DFT-r2SCAN gives hexagonal Sc3Pd3Al2 (No. 193) an energy above hull (E_hull) of 44 meV atom⁻¹, a cohesive energy Ec of 4.80 eV/atom, a density of states at the Fermi level of 0.65 per eV per atom, a bare Sommerfeld coefficient of 12.24 mJ/(mol K²) and a mass density of 5.99 g/cm^3.
DFT-r2SCAN gives tetragonal Zr2In3 (No. 83) an energy above hull (E_hull) of 0.0 meV atom⁻¹, a cohesive energy Ec of 4.14 eV/atom, a density of states at the Fermi level of 0.51 per eV per atom, a bare Sommerfeld coefficient of 5.95 mJ/(mol K²) and a mass density of 7.90 g/cm^3.
r2SCAN+rVV10 predicts that tetragonal Ba2SrAlO (No. 123) has an energy above hull (E_hull) of 65 meV atom⁻¹, a cohesive energy Ec of 3.86 eV/atom, a density of states at the Fermi level of 0.35 per eV per atom, a bare Sommerfeld coefficient of 4.15 mJ/(mol K²) and a mass density of 4.39 g/cm^3.
DFT-r2SCAN predicts that tetragonal Y2IrIn8 (No. 123) has an energy above hull (E_hull) of 0.0 meV atom⁻¹, a cohesive energy Ec of 3.64 eV/atom, a density of states at the Fermi level of 0.36 per eV per atom, a bare Sommerfeld coefficient of 9.2 mJ/(mol K²), a mass density of 8.27 g/cm^3 and a spin-orbit-corrected formation energy per atom of -0.503 eV/atom.
DFT-r2SCAN gives tetragonal HfPd5Cu2 (No. 139) an energy above hull (E_hull) of 0.0 meV atom⁻¹, a cohesive energy Ec of 4.85 eV/atom, a density of states at the Fermi level of 0.17 per eV per atom, a bare Sommerfeld coefficient of 3.20 mJ/(mol K²), a mass density of 11.97 g/cm^3 and a spin-orbit-corrected formation energy per atom of -0.512 eV/atom.
DFT-r2SCAN gives monoclinic Gd2FeC2 (No. 12) an energy above hull (E_hull) of 28 meV atom⁻¹, a cohesive energy Ec of 5.85 eV/atom, a density of states at the Fermi level of 0.48 per eV per atom, a bare Sommerfeld coefficient of 5.60 mJ/(mol K²) and a mass density of 8.08 g/cm^3.
DFT-r2SCAN gives Zr2ZnGa3 (Fmmm) an energy above hull (E_hull) of 48 meV atom⁻¹, a cohesive energy Ec of 4.12 eV/atom, a density of states at the Fermi level of 0.28 per eV per atom, a bare Sommerfeld coefficient of 3.96 mJ/(mol K²) and a mass density of 7.34 g/cm^3.
r2SCAN+U gives monoclinic La4Ti9Si4O30 (No. 12) an energy above hull (E_hull) of 0.0 meV atom⁻¹, a density of states at the Fermi level of 0.04 per eV per atom, a bare Sommerfeld coefficient of 4.7 mJ/(mol K²) and a mass density of 4.72 g/cm^3.
DFT-r2SCAN predicts that Rh5Pt7 (C2/m) has an energy above hull (E_hull) of 3 meV atom⁻¹, a cohesive energy Ec of 5.61 eV/atom, a density of states at the Fermi level of 1.54 per eV per atom, a bare Sommerfeld coefficient of 43.4 mJ/(mol K²), a mass density of 17.67 g/cm^3 and a spin-orbit-corrected formation energy per atom of -0.030 eV/atom.
DFT-r2SCAN gives SrLa5Zn6 (Cmmm) an energy above hull (E_hull) of 22 meV atom⁻¹, a cohesive energy Ec of 2.82 eV/atom, a density of states at the Fermi level of 0.91 per eV per atom, a bare Sommerfeld coefficient of 25.7 mJ/(mol K²) and a mass density of 6.05 g/cm^3.
DFT-r2SCAN gives monoclinic MnCu6Zn2 (No. 12) an energy above hull (E_hull) of 24 meV atom⁻¹, a cohesive energy Ec of 3.34 eV/atom, a density of states at the Fermi level of 0.29 per eV per atom, a bare Sommerfeld coefficient of 6.03 mJ/(mol K²) and a mass density of 8.55 g/cm^3.
r2SCAN+rVV10 gives monoclinic Ba4Pd (No. 10) an energy above hull (E_hull) of 0.0 meV atom⁻¹, a cohesive energy Ec of 2.94 eV/atom, a density of states at the Fermi level of 0.48 per eV per atom, a bare Sommerfeld coefficient of 5.70 mJ/(mol K²) and a mass density of 4.15 g/cm^3.
DFT-r2SCAN gives V2PdN (Pmmn) an energy above hull (E_hull) of 48 meV atom⁻¹, a cohesive energy Ec of 5.38 eV/atom, a density of states at the Fermi level of 0.79 per eV per atom, a bare Sommerfeld coefficient of 7.40 mJ/(mol K²) and a mass density of 7.99 g/cm^3.
DFT-r2SCAN gives monoclinic PdPtSn2 (No. 11) an energy above hull (E_hull) of 116 meV atom⁻¹, a cohesive energy Ec of 4.51 eV/atom, a density of states at the Fermi level of 0.35 per eV per atom, a bare Sommerfeld coefficient of 3.28 mJ/(mol K²), a mass density of 11.53 g/cm^3 and a spin-orbit-corrected formation energy per atom of -0.414 eV/atom.
DFT-r2SCAN gives orthorhombic Sc4PtGe3 (No. 25) an energy above hull (E_hull) of 37 meV atom⁻¹, a cohesive energy Ec of 5.16 eV/atom, a density of states at the Fermi level of 0.59 per eV per atom, a bare Sommerfeld coefficient of 11.04 mJ/(mol K²), a mass density of 6.42 g/cm^3 and a spin-orbit-corrected formation energy per atom of -0.982 eV/atom.
DFT-r2SCAN predicts that tetragonal CeNiRuGe2 (No. 129) has an energy above hull (E_hull) of 2 meV atom⁻¹, a cohesive energy Ec of 5.25 eV/atom, a density of states at the Fermi level of 0.62 per eV per atom, a bare Sommerfeld coefficient of 7.35 mJ/(mol K²) and a mass density of 8.62 g/cm^3.